Calculated properties

Ca3Fe2Si3O12 (Ia-3d) was studied in r2SCAN+U, where its volume of the unit cell (Z = 8) equals 1758 Å³.

Within MS2, K3NaSn3Se8 (P4/nbm) is found to have a volume of the unit cell (30 atoms) of 928.8 Å³.

Within PBE+D3(BJ), tetradymite-type Bi2Se2Te is found to have a volume of the unit cell (hexagonal axes) of 446.9 Å³ and a number of formula units Z of 3.

Within r2SCANh, olivine-type Cd2GeO4 is found to have a volume of the unit cell of 381.9 Å³ and a number of atoms in the cell of 28.

Within r²SCAN, DyIr2Si2 (I4/mmm) is found to have a volume of the unit cell (10 atoms) of 164.8 Å³.

SrMn2Sb2 (P-3m1) was studied in PET-OMat-S (machine-learned potential) (remark: not the ground state; doubtful: it relaxed to a cell whose proportions differ from the given one's by over 8%), where its volume of the unit cell equals 144.4 Å³ and its number of atoms in the cell equals 5.

Within SCAN, β-pyrochlore CsOs2O6 is found to have a volume of the unit cell (72 atoms) of 1038 Å³ and a volume per atom of 14.41 Å³.

CaCoSn (P4/nmm) was studied in PBEsol, where its volume of the unit cell equals 129.2 Å³ and its number of formula units Z equals 2.

Within vdW-DF-cx, ordered Sn0.2Ge0.8Te0.8Se0.2 (R3m) is found to have a volume of the unit cell (hexagonal axes) of 800.7 Å³ and a number of atoms in the cell of 30.

Within HISS, ordered InAs0.4Sb0.6 (Imm2) is found to have a volume of the unit cell (20 atoms) of 632.0 Å³ and a volume per atom of 31.60 Å³.

TlAg7Zn16B8O32 (I-42m) was studied in r2SCANh, where its volume of the unit cell equals 1332 Å³ and its number of atoms in the cell equals 128.

ordered In0.5Ga0.5S0.25Se0.75 (P3m1) was studied in PET-OMat-S+D3(BJ) (machine-learned potential), where its volume of the unit cell (8 atoms) equals 209.8 Å³.

B3N2Sb (P-6m2) was studied in LDA, where its volume of the unit cell equals 160.3 Å³, its number of atoms in the cell equals 12 and its volume per atom equals 13.36 Å³.

FeCo2PdNi4 (Pmmm) was studied in PBEsol, where its volume of the unit cell (8 atoms) equals 88.58 Å³.

Within PBE, Nb6CN2 (P312) is found to have a volume of the unit cell of 125.0 Å³ and a number of atoms in the cell of 9.

Within PBEsol, NbW3 (P4/mmm) is found to have a volume of the unit cell (4 atoms) of 64.25 Å³.

Mn (R-3m) was studied in MEAM (force field), where its volume of the unit cell (hexagonal axes, 9 atoms) equals 112.4 Å³.

Within r²SCAN, Pt3Se2 (R32) is found to have a volume of the unit cell (hexagonal axes) of 282.4 Å³ and a number of formula units Z of 3.

MgScPt4Ge2 (Amm2) was studied in r²SCAN, where its volume of the unit cell (16 atoms) equals 263.2 Å³ and its volume per atom equals 16.45 Å³.

Within r²SCAN, Mg4Hg2TeS5 (P1) is found to have a volume of the unit cell (Z = 1) of 303.1 Å³.

ScTe (P6_3/mmc) was studied in r²SCAN, where its volume of the unit cell (Z = 4) equals 203.1 Å³ and its volume per atom equals 25.39 Å³.

Lu2O2Cl5 (Cmmm) was studied in r²SCAN, where its volume of the unit cell equals 445.6 Å³, its number of formula units Z equals 2 and its volume per atom equals 24.76 Å³.

Within r2SCAN+rVV10, ZnZrTe3 (P6_3/mmc) is found to have a volume of the unit cell of 326.4 Å³, a number of atoms in the cell of 10 and a volume per atom of 32.64 Å³.

Within r²SCAN, Sc2BAlN4 (P3m1) is found to have a volume of the unit cell (8 atoms) of 90.63 Å³.

BaZn2Al3 (P6/mmm) was studied in BLYP, where its volume of the unit cell equals 136.0 Å³ and its number of formula units Z equals 1.

ErYO2(SeO4) (Cc) was studied in r2SCAN+rVV10, where its volume of the unit cell (Z = 4) equals 432.4 Å³ and its volume per atom equals 12.01 Å³.

Within MACE-MPA-0 (machine-learned potential), V3B4 (Immm) is found to have a volume of the unit cell (14 atoms) of 120.6 Å³.

Within r²SCAN, CdS (P6_3mc) is found to have a volume of the unit cell (Z = 8) of 406.3 Å³.

Within r2SCAN+D3, LaAuSb2 (P4/nmm) is found to have a volume of the unit cell (8 atoms) of 207.6 Å³.

Sn (Pm-3m) was studied in PBEsol, where its volume of the unit cell equals 27.88 Å³ and its number of atoms in the cell equals 1.

Within SCAN+rVV10, Sr2IrCu (R3m) is found to have a volume of the unit cell (hexagonal axes, Z = 3) of 361.2 Å³.

Within r²SCAN, Ti4ZnCoN2 (Amm2) is found to have a volume of the unit cell (16 atoms) of 191.3 Å³ and a volume per atom of 11.96 Å³.